Simulation summary

At the optB86b-vdW level, URh2Si2 (space group I4/mmm) (+3.6% biaxial strain in the (110) plane, other dimensions held) shows a magnetic moment of 0.0 μB/atom.
At the r2SCAN meta-GGA level, BaRhGa (space group P213) shows an interband ε2 (3 eV) of 7.2 and an interband ε2 (5 eV) of 3.7.
According to DD-RSH-CAM, Sb on Se's site in ScSbSe3 (space group R3m) (site 3a at 0 0 0.82) has a transition level above valence band (0/-1) of 0.01 eV and a transition level below conduction band (0/-1) of 1.25 eV.
At the r2SCAN meta-GGA level, HfTaNbC2 (space group Imm2) (under biaxial strain of -2% in the (001) plane) shows a lowest optical phonon at the zone centre (negative if imaginary) of 127.8 cm⁻¹.
According to r2SCAN+rVV10, Hg3UTe2Cl6 (space group P21/c) has a nearest neighbours (U–Cl) of 2.62 Å and a nearest neighbours (Hg–Te) of 2.69 Å.
According to MACE-MPA-0 (machine-learned potential), Au3Cd2AsO6 (space group C2/m) has a volume of 15 Å³/atom.
According to r2SCAN meta-GGA, K3ScTa2O8 (space group P-3m1) has an electron density of states mass of 2.1 m_e, an effective density of conduction states at 300 K of 7.7e+19 per cm³, a distance to the next conduction band of 0.00 eV, a hole mass of 3.3 m_e, a hole density of states mass of 7.8 m_e and an effective density of valence states at 300 K of 5.4e+20 per cm³.
At the r2SCAN+rVV10 level, Bi4In2S9 (space group P-3c1) shows a lattice thermal conductivity along a at 300 K by the Boltzmann equation in r2SCAN of 1.22 W/(m K), a lattice thermal conductivity along b at 300 K by the Boltzmann equation in r2SCAN of 1.22 W/(m K), a lattice thermal conductivity along c at 300 K by the Boltzmann equation in r2SCAN of 1.44 W/(m K), a free path beyond which half of the heat is carried at 300 K by the Boltzmann equation in r2SCAN of 25.7 nm, a mean lattice thermal conductivity with one isotope of each element at 300 K by the Boltzmann equation in r2SCAN of 1.30 W/(m K) and a share of the heat-carrying phonons' scattering that is by four-phonon collisions at 300 K by the Boltzmann equation in r2SCAN of 8.8 %.